| Compound | Space group | System | Method | Result |
|---|---|---|---|---|
| GaGeP | P3m1 | +1.5% shear strain between [0001] and [11-20] | PET-OMat-S (machine-learned potential) | strain energy 0.634 meV per atom; shearing stress (τ) 0.622 GPa |
| tetragonal BaO₂ | - | +1.5% axial strain along [110] at fixed cross-section | PBEsol+D3(BJ) | strain energy 1.616 meV per atom; uniaxial normal stress (compression negative) 2.392 GPa |
| beta-tridymite SiO2 | P63/mmc | +2.4% shear strain between [1-100] and [0001] | r2SCAN | strain energy 1.489 meV per atom; shearing stress (τ) 1.182 GPa |
| ordered In₀.₅Ga₀.₅P₀.₅As₀.₅ | R3m | under biaxial strain of -3% in the (0001) plane | PBEsol | strain energy 20.09 meV per atom; mean biaxial stress (tension positive) -4.663 GPa |